Computed values

- Li2Ti3Bi2Te2 in P-3m1: r2SCAN computed band-gap energy 0.00 eV